K₂NaLaF₆ in #127 by DFT (PBEsol) -> volume of the conventional unit cell (20 atoms) 365.5 Å³
WSiSe in #129 by rev-vdW-DF2 -> volume of the conventional unit cell 104.4 Å³, number of formula units Z 2
barite-type SrSO₄ by PBE+D3 -> volume of the unit cell 311.3 Å³, number of atoms in the cell 24
IrRhIn₂ in #225 by DFT (r2SCAN) -> unit-cell volume 265.9 Å³, number of formula units Z 4
Mn₂Co₃Pt₃ in #25 by PET-OMat-S (machine-learned potential) -> unit cell volume 104.9 Å³, number of atoms in the cell 8
Sr₃Pd₂Au₃ in #63 by DFT (r2SCAN) -> conventional cell volume 829.1 Å³, number of formula units Z 4
LaNi₂AsN in #63 by PET-OMat-S (machine-learned potential) -> unit cell volume (Z = 4) 295.0 Å³, volume per atom 14.75 Å³
Tl₂Te in #194 by r2SCAN+rVV10 -> volume of the unit cell 218.0 Å³, number of atoms in the cell 6
Ru₃Rh₃Al₂ in #47 by MACE-MPA-0 (machine-learned potential) -> unit cell volume 112.8 Å³, number of formula units Z 1
orthorhombic tridymite (SiO₂) in #20 by SevenNet-0+D3(BJ) (machine-learned potential) -> cell volume (24 atoms) 350.8 Å³
Na₂Nb₂Se₃S in #156 by DFT (r2SCAN) -> volume of the conventional unit cell 158.2 Å³, number of formula units Z 1
Mg₂Mn(PO₄)₂ in #14 by r2SCAN+U -> cell volume V 329.7 Å³, number of atoms in the cell 26, volume per atom 12.68 Å³
NbO₂(ClO₂) in #9 by r2SCAN+rVV10 -> cell volume (24 atoms) 351.8 Å³
PbFCl-type NdSF by SevenNet-l3i5 (machine-learned potential) -> volume of the conventional unit cell 109.2 Å³, number of formula units Z 2
BaPbSe₂ in #194 by DFT (LDA) -> unit cell volume 249.3 Å³, number of atoms in the cell 8
1T-PtS₂ by SCAN+rVV10 -> cell volume V 56.68 Å³, number of formula units Z 1
C₂₈H₃₂CdO₉ in #5 by r2SCAN+D3(BJ) (remark: doubtful: the cell isn't fully relaxed) -> conventional cell volume (140 atoms) 1271 Å³
NaScRuH6 in F-43m by DFT (r2SCAN) -> conventional cell volume 305.1 Å³, number of formula units Z 4
Ga₄NbO₈ in #12 by DFT (r2SCAN) -> cell volume V 298.7 Å³, number of formula units Z 2, volume per atom 11.49 Å³
BaAgPO₄ in #82 by MACE-MPA-0 (machine-learned potential) -> volume of the unit cell 276.8 Å³, number of atoms in the cell 14, volume per atom 19.77 Å³
PtMoO5 in P21/c by r2SCAN+rVV10 -> unit-cell volume (Z = 4) 307.7 Å³
Y₆SnSiC₂ in #225 by LAK -> unit cell volume 931.4 Å³, number of formula units Z 4, volume per atom 23.28 Å³
LiAlCrVO7 in P1 by r2SCAN+U -> volume of the conventional unit cell (Z = 1) 120.7 Å³
Tl₄AgGaTe₄ in #111 by DFT (r2SCAN) -> unit cell volume (Z = 1) 348.6 Å³